Calculated properties

Task: estimate the GGA-PBEsol result for Pd4AuCuSn2 [Amm2].
Answer: volume of the unit cell 253.3 Å³ and number of formula units Z 2

Q: What does r²SCAN give for Ta₅WCo₄ [P4/mmm, no. 123] (remark: doubtful: a missing or small moment may come from starting with too little spin, or none)?
A: The volume of the unit cell (Z = 1) is 145.7 Å³.

Task: estimate the r²SCAN result for Hf₃ZrO₈ [P1̄, no. 2].
Answer: volume of the unit cell 267.5 Å³, number of formula units Z 2 and volume per atom 11.15 Å³

Q: What does WC give for In2S3 [R-3c]?
A: The volume of the unit cell (hexagonal axes, 30 atoms) is 672.7 Å³.

Task: estimate the r²SCAN result for NbCo₂Ti [Fm3̄m, no. 225].
Answer: volume of the unit cell (16 atoms) 223.8 Å³

Task: estimate the r²SCAN result for Li₄TeO₄ [Cm, no. 8].
Answer: volume of the unit cell (18 atoms) 236.5 Å³

Task: estimate the GGA-PBE result for hexagonal close-packed Os.
Answer: volume of the unit cell (2 atoms) 28.39 Å³

Task: estimate the RPBE result for Li₂In₂GeS₆ [Cc, no. 9].
Answer: volume of the unit cell (Z = 4) 1105 Å³ and volume per atom 25.11 Å³

Task: estimate the HSE result for NaAgS [P6₃/mmc, no. 194].
Answer: volume of the unit cell (Z = 2) 124.0 Å³

Q: What does r²SCAN give for Ag2PdCl2F2 [Cmce]?
A: The volume of the unit cell (28 atoms) is 538.4 Å³.

Task: estimate the r²SCAN result for Au.
Answer: volume of the unit cell (4 atoms) 70.13 Å³ and volume per atom 17.53 Å³

Task: estimate the HSE result for MoAs₂ [Fd3̄m, no. 227].
Answer: volume of the unit cell (Z = 8) 1233 Å³

Q: What does PET-OMat-S (machine-learned potential) give for ZrVTi2Si4 [Pmmm]?
A: The volume of the unit cell (8 atoms) is 121.5 Å³.

Q: What does r2SCAN+rVV10 give for Sr₂In₃Bi₃ [Pmmm, no. 47]?
A: The volume of the unit cell is 240.4 Å³ and the number of atoms in the cell is 8.

Task: estimate the r²SCAN result for CsPbCoH₆ [Cm, no. 8].
Answer: volume of the unit cell 260.4 Å³ and number of atoms in the cell 18

Task: estimate the GGA-PBEsol result for Ca₆PdBi₂ [P6̄2m, no. 189].
Answer: volume of the unit cell 271.4 Å³, number of atoms in the cell 9 and volume per atom 30.15 Å³

Task: estimate the r²SCAN result for ScNi4Zn8 [I4/mmm].
Answer: volume of the unit cell 346.6 Å³ and number of atoms in the cell 26

Q: What does r2SCAN+rVV10 give for Bi₇CoO₆(BO₃)₄ [P1, no. 1]?
A: The volume of the unit cell (Z = 1) is 447.0 Å³.

Q: What does PET-MAD-S 1.6 (machine-learned potential) give for ScGa₄N₅ [I4/m, no. 87]?
A: The volume of the unit cell is 195.0 Å³, the number of atoms in the cell is 20 and the volume per atom is 9.749 Å³.

Task: estimate the GGA-PBEsol result for Cd4S2TeSe [P1].
Answer: volume of the unit cell 444.8 Å³ and number of formula units Z 2

Q: What does r2SCAN+U give for NdCu₃Ga₄O₁₂ [Im3̄, no. 204]?
A: The volume of the unit cell is 393.6 Å³, the number of atoms in the cell is 40 and the volume per atom is 9.840 Å³.

Q: What does rev-vdW-DF2 give for C₃IN [P2₁/m, no. 11]?
A: The volume of the unit cell is 208.8 Å³, the number of atoms in the cell is 10 and the volume per atom is 20.88 Å³.

Q: What does r2SCAN+rVV10 give for AgBiMgTe₃ [P2₁/m, no. 11]?
A: The volume of the unit cell is 352.6 Å³, the number of atoms in the cell is 12 and the volume per atom is 29.38 Å³.

Task: estimate the r²SCAN result for Na₂AgScF₆ [Fm3̄m, no. 225].
Answer: volume of the unit cell (Z = 4) 650.0 Å³

Q: What does r2SCAN+rVV10 give for Ca11AlBi9 [Iba2]?
A: The volume of the unit cell is 2596 Å³ and the number of atoms in the cell is 84.

Q: What does r²SCAN give for Nb₂Mn₃Co [R3̄m, no. 166]?
A: The volume of the unit cell (hexagonal axes, 18 atoms) is 251.8 Å³.

Task: estimate the B3LYP result for Pd₂In₃ [P3̄m1, no. 164].
Answer: volume of the unit cell (5 atoms) 107.0 Å³

Q: What does MACE-MPA-0+D3(BJ) (machine-learned potential) give for GaAlN₂ [Pmn2₁, no. 31]?
A: The volume of the unit cell is 175.0 Å³ and the number of formula units Z is 4.

Task: estimate the r²SCAN result for In₄AuSb₅ [R3̄m, no. 166].
Answer: volume of the unit cell (hexagonal axes) 817.2 Å³, number of atoms in the cell 30 and volume per atom 27.24 Å³

Q: What does r²SCAN give for brownmillerite Sr2In2O5 [Ima2]?
A: The volume of the unit cell (36 atoms) is 561.6 Å³.

Q: What does r2SCAN+SOC give for Y3PdAl5 [P-62m]?
A: The volume of the unit cell (Z = 1) is 185.5 Å³.

Q: What does GGA-PBEsol give for AgAu₂O₂ [C2/m, no. 12]?
A: The volume of the unit cell (10 atoms) is 161.0 Å³.